DFT (PBEsol) predicts that CrFe3B2 (Fmm2, No. 42) has a volume of the conventional unit cell (24 atoms) of 205.4 Å³ and a volume per atom of 8.560 Å³.

DFT (PBEsol) predicts that In6NPSb4 (Pmm2, No. 25) has a unit cell volume of 347.3 Å³ and a number of atoms in the cell of 12.

r²SCAN+rVV10 gives BiScS2 (C2/c) a conventional cell volume (16 atoms) of 390.7 Å³.

SevenNet-0 (machine-learned potential) gives CaCu2Al (R3m, No. 160) a unit cell volume (hexagonal axes, Z = 3) of 236.6 Å³ and a volume per atom of 19.72 Å³.

DFT (PBEsol) gives Ge2C3 (C2/m) a unit-cell volume (Z = 4) of 214.2 Å³.

rVV10 gives Pb2BiNbO6 (Pmm2, No. 25) a unit-cell volume (10 atoms) of 173.7 Å³.

SevenNet-l3i5 (machine-learned potential) gives RbLaTiO4 (I4mm, No. 107) a unit cell volume of 239.4 Å³, a number of atoms in the cell of 14 and a volume per atom of 17.10 Å³.

DFT (PBEsol) gives Au2CdGeTe4 (Fmm2, No. 42) a unit cell volume (Z = 4) of 989.5 Å³.